Calculated properties

Within DFT-r2SCAN, CaAl₁₂Si₄O₂₇ [P3̄, No. 147] is found to have a mass-specific isochoric heat capacity at 298 K of 0.751 J/(g K).

YInSe₂ [R3̄m, No. 166] was studied in r2SCAN+rVV10, where its mass-specific isochoric heat capacity at 298 K equals 0.268 J/(g K).